DFT results

According to PBEsol+DMFT, NbSi<sub>2</sub> (Cmcm) has a Sommerfeld constant of 3.192 mJ/(mol K²). In the lab, NbSi2 (P6222) shows a Sommerfeld coefficient of 3.45 mJ/(mol K²) (low-temperature specific heat).

According to PBEsol+DMFT, a (110) thin film of FeCoAl<sub>2</sub> (thickness ~8 Å, Pt replacing the outermost Co atoms) has a Sommerfeld constant of 21.192 mJ/(mol K²).

According to PBEsol+DMFT, ScNbZr6 (P-6m2) has a Sommerfeld constant of 21.960 mJ/(mol K²).

At the PBEsol+DMFT level, Zr<sub>2</sub>TiCN<sub>2</sub> (P3m1) (+2.4% [0001]/[1-100] shear strain) shows a Sommerfeld constant of 4.956 mJ/(mol K²).

At the PBEsol+DMFT level, RuAl5 (P4/mmm) shows a Sommerfeld constant of 4.206 mJ/(mol K²).

According to PBEsol+DMFT, VWS2Se2 (Cm) (on the lattice of MoWS2Se2) has a Sommerfeld constant of 9.078 mJ/(mol K²).

According to PBEsol+DMFT, TaV<sub>2</sub>Ge<sub>2</sub> (P4/mbm) (+1% axial strain in the [100] direction) has a Sommerfeld constant of 11.840 mJ/(mol K²).

According to PBEsol+DMFT, CoSn4 (P4/nbm) (+0.5% biaxial strain in the (001) plane) has a Sommerfeld constant of 5.645 mJ/(mol K²).

According to PBEsol+DMFT, NiCu<sub>5</sub> (P2/m) has a Sommerfeld constant of 7.794 mJ/(mol K²).

At the PBEsol+DMFT level, Lu2CuO4 (I4/mmm) shows a Sommerfeld constant of 3.703 mJ/(mol K²).

At the PBEsol+DMFT level, WNi<sub>2</sub>Al (P6<sub>3</sub>/mmc) shows a Sommerfeld constant of 7.020 mJ/(mol K²).

At the PBEsol+DMFT level, Mg<sub>2</sub>Rh<sub>4</sub>AlSi (P4/mmm) shows a Sommerfeld constant of 3.456 mJ/(mol K²).